DFT results

| formula | space group | case | method | remark | substitution energy [eV] |
|---|---|---|---|---|---|
| YRu2Ga2B | P4/mmm | Au substituting for Ru, 1 in 8 | vdW-DF3-opt1 | doubtful: it includes the strain energy of another functional's geometry | 1.7 |
| V₃Te₂ | I4/mmm | S_Te center, 1 in 10 | HSE06+D3(BJ) | doubtful: it includes the strain energy of another functional's geometry | -1.2 |
| BeCu2SiTe4 | I-42m | Pd substituting for Cu, 1 in 8 | r2SCAN+rVV10 | - | 0.3 |
| rhombohedral cadmium metastannate | - | Si_Sn center, 1 in 8 | r2SCAN+D3(BJ) | - | -2.4 |